DFT results

[DFT-r2SCAN] Ba3Au2In4 (C2/m), (001) surface plane, terminated by Au over In: electron work function = 3.31 eV
[DFT-HSE06] CsCuAlF6 (Imma): magnitude of the largest Cu magnetic moment within atomic spheres = 0.84 μB
[r2SCAN+U+rVV10 shifted to the HSE06 gap] Cs2CoPdO4 (C2/m): static refractive index n(0) = 2.09, high-frequency relative permittivity = 4.37, refractive index at a wavelength of 589 nm = 2.70, birefringence in the long-wavelength limit = 0.881, birefringence Δn at 589 nm = 2.085, direct optical absorption onset E_onset at 1 μm⁻¹ = 2.32 eV
[DFT-r2SCAN] Ca2Sc3S6 (C2/m): reflectivity (450 nm) = 21 %, reflectivity (550 nm) = 17 %, reflectivity (633 nm) = 14 %, reflectivity (650 nm) = 13 %
[QSGW with the vertex] Na3Sn2ClF6 (R-3c), on the r2SCAN structure: calculated minimum vertical gap between the valence and conduction bands = 6.74 eV
[r2SCAN+rVV10] 1L-MoSeS/1L-SnS: binding energy per unit area = 19.8 meV Å⁻², vertical distance between the layers = 3.28 Å, interface dipole = 0.216 eV
[DFT-r2SCAN] TiP-type zirconium monoarsenide (P63/mmc): EFG Vzz (Zr) = -3.20 ×10²¹ V/m², quadrupole asymmetry parameter for zirconium = 0.00, size of the Zr NMR quadrupolar coupling CQ = 13.6 MHz, highest ν_NQR(Zr) = 4.08 MHz
[DFT-HSE06] WV4C5 (P-6m2), on the lattice of WMo4C5: net magnetic moment μ = 0.41 μ_B/atom
[r2SCAN shifted to the HSE06 gap] Zn3MnS4 (Pmn21): refractive index for 589 nm light polarised parallel to the a-axis = 2.37, refractive index along the b axis at 589 nm = 2.36, refractive index nc at 589 nm = 2.33
[r2SCAN+U] Ca3TbTi4O12 (Pm): first-neighbor distance r(Ti–O) = 1.95 Å, first-neighbor distance r(Tb–O) = 2.29 Å, first-neighbor distance r(Ca–O) = 2.32 Å
[r2SCAN+U] cobalt(II) hexafluorosilicate (R-3): Néel temperature = 1.6 K, TMF = 2.1 K, Weiss temperature = -1.5 K, energy span of the magnon dispersion = 0.38 meV, maximum magnon velocity v_max = 0.20 km s⁻¹, minimum spin-wave velocity = 0.11 km s⁻¹
[DFT-r2SCAN] BaZrSi2O7 (P21/c), at 300 K: grain-interior phonon thermal conductivity parallel to a at 100 nm grain size = 2.3 W m-1 K-1, intragrain lattice thermal conductivity along b for a grain size of 100 nm = 2.0 W m-1 K-1, κL along c in a single 100 nm grain = 2.3 W m-1 K-1
[DFT-HSE06] orthorhombic strontium stannate (Pnma), chlorine atom occupying an oxygen lattice site (Cl_{O}), site 4c at 0.49 0.25 0.57 (remark: further charges may be stable): charge-state transition level (+1/0) referenced to the VBM = 3.51 eV, charge-state transition level (+1/0) under the CBM = 0.02 eV
[DFT-r2SCAN] TaPd4Pt4 (I4/mmm): real part of the relative permittivity at 633 nm = -3.7, ε″(633 nm) = 27
[r2SCAN+rVV10] Pmmn Ag3Sn(001) on a P42/mnm MgSb2O6(100) substrate: shortest nearest-neighbour distance across the interface = 2.11 Å, interface dipole = -1.86 eV
[DFT-r2SCAN] LaIrAl4 (Pmma): reflectivity (450 nm) = 56 %, reflectivity (550 nm) = 57 %, reflectivity (633 nm) = 57 %, reflectivity (650 nm) = 58 %